Simulation summary

Task: estimate the r2SCAN meta-GGA result for PrNaO$_2$ (I4$_1$/amd, #141) (calculated at 600 K).
Answer: lattice component of thermal conductivity (κ$_l$) 2.9 W/(m K), isotopically pure lattice thermal conductivity 2.9 W/(m K), lattice thermal conductivity κ$_L$ for 100 nm grains 2.2 W/(m K), lattice contribution to the thermal diffusivity 1.1 mm²/s, C$_V$ 2.51 MJ/(m³ K) and heat-capacity-weighted anharmonic linewidth-to-frequency ratio in percent 7.8